DFT results

| compound | symmetry | theory | result |
|---|---|---|---|
| Sr2B2O5 | Immm | HSE06 | calculated Eg (direct) 4.76 eV; calculated energy gap including spin-orbit interaction 4.76 eV |
| GaSe₂ | P1, No. 1 | optB86b-vdW | calculated minimum direct band gap 0.559 eV |